AuSn(101̄0) grown on AuI(001) by r2SCAN+rVV10 -> minimum distance across the interface d_min 3.51 angstrom, dipole-induced potential shift at the interface 0.214 eV
orthorhombic CdO₆Pt₃ (space group Cmmm, #65), at 300 kelvin by r2SCAN -> 50% quantile of the κL-weighted phonon frequency distribution for a 100 nm grain size 115 cm-1, 90% quantile of the κL-weighted phonon frequency distribution for a 100 nm grain size 239 cm-1